DFT results

Task: estimate the PBEsol result for beryllium oxide (space group No. 136) (+4.5% (110) biaxial strain, out-of-plane dimension fixed).
Answer: static εr 8
In experiments on unstrained BeO (P63mc), the static permittivity is 6.8 (ceramic, at 1 MHz).

Task: estimate the r²SCAN result for orthorhombic potassium sulphate.
Answer: static εr 6
Measurements on it find a static permittivity of 5.9 (298 K, at 60 MHz).

Task: estimate the r²SCAN result for Ba2SrPbTe4 (space group P2/m).
Answer: static εr 21

Q: What does r²SCAN+D3(BJ) give for Li2Mg2TlGaO6 (space group C2)?
A: The static εr is 19.

Q: What does PBEsol give for Ca₃MgPAsI₂ (space group No. 6)?
A: The static εr is 13.

Task: estimate the PBEsol result for boron sulfide (space group No. 36) ([100] axis strained by +1%, remaining dimensions unchanged).
Answer: static εr 9

Task: estimate the r²SCAN result for BiZnInS₄ (space group No. 74).
Answer: static εr 18

Task: estimate the r²SCAN result for Ag₂Al₂SeS₃ (space group No. 5).
Answer: static εr 8

Task: estimate the r²SCAN and r²SCAN+rVV10 result for Ge₂TeS₂ (space group No. 9).
Answer: static εr 9

Task: estimate the PBEsol result for AcAgOTe (space group P4/nmm) (remark: doubtful).
Answer: static εr 18

Q: What does r²SCAN give for bismuth tantalate (space group No. 36)?
A: The static εr is 187.
In the lab, BiTaO4 (phase not stated) shows a static permittivity of 43.5 (ceramic, at microwave frequency).

Q: What does r²SCAN+U and HSE06 give for NiTi₂O₅ (space group No. 15)?
A: The static εr is 28.

Q: What does HSE06 give for GeBO₃ (space group No. 148)?
A: The static εr is 64.

Q: What does r²SCAN give for Ba6Lu2W3O18 (space group R-3m)?
A: The static εr is 30.

Task: estimate the r²SCAN and HSE06 result for Cu3VO6 (space group Cmc21).
Answer: static εr 11

Task: estimate the r²SCAN and r²SCAN+rVV10 result for 2H-WSe2 (space group P63/mmc).
Answer: static εr 12
Experimentally, it has a static permittivity of 9 (along c).

Task: estimate the r²SCAN and r²SCAN+rVV10 result for Ba₂(H₂PO₃)₂(C₂O₄) (space group No. 15).
Answer: static εr 6

Task: estimate the r²SCAN result for Sr₆CdSn(BO₃)₆ (space group No. 148).
Answer: static εr 11

Task: estimate the PBEsol result for La₂PbTiO₆ (space group No. 148).
Answer: static εr 77

Task: estimate the r²SCAN result for Ca₂Na₂SeTeF₂ (space group No. 99).
Answer: static εr 15

Q: What does r²SCAN give for 2H-silicon carbide (initialized in the wurtzite phase)?
A: The static εr is 10.
In experiments on SiC (phase not stated), the static permittivity is 10.2 (at low temperatures).

Q: What does PBEsol give for La₃Tl₃S₃TeSe₂ (space group No. 8) (under +3.6% shear between [100] and [010])?
A: The static εr is 22.

Task: estimate the r²SCAN result for scandium vanadate (space group No. 13) (at 6 gigapascals).
Answer: static εr 26

Task: estimate the r²SCAN result for sodium tetrahydroxyborate (space group No. 19).
Answer: static εr 6

Q: What does PBEsol give for Sn₂TaNbO₇ (space group No. 8)?
A: The static εr is 41.

Task: estimate the r²SCAN result for Hf₂ZrGeO₈ (space group No. 121).
Answer: static εr 23

Q: What does PBEsol give for ScSbS2 (space group P1) (remark: doubtful)?
A: The static εr is 22.

Q: What does r²SCAN and r²SCAN+rVV10 give for SnGeS2 (space group Pmc21)?
A: The static εr is 26.

Q: What does r²SCAN and HSE06 give for O3-potassium chromium disulfide?
A: The static εr is 9.

Q: What does PBEsol give for Na₃AgCl₃Br (space group No. 221)?
A: The static εr is 10.

Q: What does r²SCAN+U and HSE06 give for CoFeAlO₄ (space group No. 91)?
A: The static εr is 12.

Q: What does r²SCAN give for MgLaNO (space group Pmc21)?
A: The static εr is 16.